Calculated properties

| formula | space group | case | functional | calculated LDA band gap [eV] |
|---|---|---|---|---|
| monoclinic B6LiNa5O12 | C2, No. 5 | compare: mixture | LDA | 6.57 |